Computed values

We ran phonons at Γ and the response to a field (r²SCAN) on Cu2ZnSiTeSe3 (Cm) and found that its static permittivity, as AMSET was given it is 11.4 and its polar phonon's effective energy is 27 meV.